Nb3Au (Pm-3n) was studied in HSE06, corrected for spin-orbit coupling, where its E_f equals -0.1 eV/atom.

Within MACE-MPA-0 (machine-learned potential), a (001)-oriented surface of Rb4KI5 (I4/mmm) (18.1 Å film) is found to have an E_surf of 0.1 J m-2.

Within r²SCAN, Mg5Hf (P4/mmm) is found to have a R at λ = 450 nm of 81 %, a R at λ = 550 nm of 81 %, a R at λ = 633 nm of 80 % and a R at λ = 650 nm of 78 %.

Within r2SCAN, harmonic, Ti2GaC MAX phase (P63/mmc) (element: Ga) is found to have a lowest zone-center optical phonon frequency from r2SCAN (imaginary modes shown as negative) of 95 cm⁻¹, a r2SCAN wavenumber of the highest optical mode at Γ excluding the non-analytical term of 648 cm⁻¹, a r2SCAN minimum phonon frequency ω_min over cell-doubling modes (< 0 if imaginary) of 55 cm⁻¹, a frequency of the most unstable phonon mode from r2SCAN (negative, or 0 if all modes are stable) of 0 cm⁻¹, a maximum phonon wavenumber at the r2SCAN level of 680 cm⁻¹ and an avg. phonon freq. (DFT, r2SCAN) of 328 cm⁻¹.

Within GGA-PBEsol, EuP2O4I (P4/mmm) is found to have a softest optical mode frequency at q = 0 (negative if unstable) of -456.8 cm⁻¹.

LiZnVF6 (P321) was studied in r2SCAN+U, where its convex hull distance ΔE_hull equals 0.0 meV/atom and its mass per unit volume equals 4.10 g/cm^3.

Within r²SCAN, Li6CaAmO6 (P-31c) is found to have a V/N of 11 A^3/atom.

Within r²SCAN, AgCuOsCl6 (P-31c) is found to have a mean Bader atomic volume of silver of 19.5 Å3, a mean Bader atomic volume of copper of 11.2 Å3, a mean Bader atomic volume of osmium of 14.2 Å3 and a mean Bader atomic volume of chlorine of 25.1 Å3.

A (101)-oriented surface of SmAg2Si2 (I4/mmm) (top layer a half layer of Sm, then Ag) was studied in r²SCAN, where its vertical relaxation of surface samarium (negative towards the centre of the slab) equals -0.37 Å.

Within r²SCAN, CaAuAl (P4/nmm) is found to have a R at λ = 450 nm of 62 %, a R at λ = 550 nm of 58 %, a R at λ = 633 nm of 55 % and a R at λ = 650 nm of 55 %.

Within r2SCAN+rVV10 shifted to the HSE06 gap, BaSb2O4 (C2/m) is found to have a lowest photon energy with direct absorption coefficient α_dir ≥ 1 μm⁻¹ of 4.30 eV, a computed offset of the absorption onset above the band gap of 0.23 eV, a lowest photon energy with direct absorption coefficient α_dir ≥ 10 μm⁻¹ of 4.52 eV, a direct-transition absorption coefficient α(589 nm) of 0.00 per μm and a limiting efficiency of a 0.5-micrometre-thick solar cell based on the direct absorption spectrum of 0.0 %.

Within r²SCAN, Ga5P3Se3 (Pmm2) (at 300 K) is found to have a median group speed of heat-carrying modes in the direction of poorest heat conduction of 1.6 km/s and a median heat-carrier lifetime in the least thermally conductive direction of 61 ps.

Within r²SCAN, LaSF (P63/mmc) is found to have an E_f of -3.4 eV/atom.

The F_i-Zr_Si complex in alpha-quartz SiO2 (P3221) was studied in HSE (remark: Zr_Si–F_i(+1) can rearrange into a lower defect; Zr_Si–F_i can rearrange into a lower defect; the host may rearrange around Zr_Si–F_i(+1)), where its (+/0) donor level above the valence band equals 0.89 eV and its (+/0) donor level below the conduction band equals 6.89 eV.

Within r2SCAN+rVV10, AlTa4Te6Se2 (Imm2) is found to have a main component V_zz of the EFG tensor at Al of -0.66 ×10²¹ V/m², an EFG asymmetry parameter η at the Al site of 0.47, a magnitude of e²qQ/h at the Al site of 2.33 MHz, a frequency of the uppermost Al NQR line of 0.671 MHz, a main component V_zz of the EFG tensor at Se of -2.38 ×10²¹ V/m² and an EFG asymmetry parameter η at the Se site of 0.19.

Within r2SCAN with HSE06 band edges, interstitial H in AgInS2 (Pna21) (in the growth that favours it most) is found to have a formation energy at the VBM for charge state +1 of 0.18 eV, a formation energy at the VBM for charge state 0 of 1.76 eV and a formation energy at the VBM for charge state -1 of 3.45 eV.

A (010)-oriented surface of Au2GaTe3 (Cc) (6.6 Å film) was studied in r2SCAN+SOC, where its DOS within ~0.2 eV of E_F equals 0.447 states/eV per atom.

amorphous Al57Si33Y10 oxide was studied in r2SCAN+rVV10 (remark: a learned potential made the glass), where its ion-clamped dielectric constant equals 2.70 and its static dielectric constant (electronic + ionic) equals 7.74.

Within r²SCAN, Ca2CoAgN (P4/mmm) is found to have a reflectance trough wavelength of 530 nm and a R_min at the reflectivity dip of 42 %.

Sr2VF7 (P21/c) was studied in r2SCAN+U shifted to the HSE06 gap, where its lowest photon energy with direct absorption coefficient α_dir ≥ 1 μm⁻¹ equals 7.35 eV, its computed offset of the absorption onset above the band gap equals 2.91 eV, its lowest photon energy with direct absorption coefficient α_dir ≥ 10 μm⁻¹ equals 8.20 eV, its direct-transition absorption coefficient α(589 nm) equals 0.00 per μm and its limiting efficiency of a 0.5-micrometre-thick solar cell based on the direct absorption spectrum equals 0.0 %.

Within r²SCAN, Cs2LaU3O12 (R-3m) is found to have an electronic density of states at the Fermi level N(E_F) of 0.44 per eV per atom.

RhPS (P213) was studied in r²SCAN (remark: signs depend on the cell's orientation), where its SHG tensor component d14 equals -4.63 pm/V.

Conduction electrons in AgIn3Se5 (P1) was studied in r2SCAN with spin–orbit coupling, where its S (300 K, doping 1e+18 cm⁻³) equals -228 uV/K, its S (300 K, doping 1e+19 cm⁻³) equals -81 uV/K and its S (300 K, doping 1e+20 cm⁻³) equals -24 uV/K.

V_O in Zr3TiO8 (I-42m) (site 8i at 0.21 0.21 0.16) was studied in HSE (remark: further charges may be stable), where its (2+/0) transition level above the valence band equals 4.12 eV and its (2+/0) transition level below the conduction band equals 1.01 eV.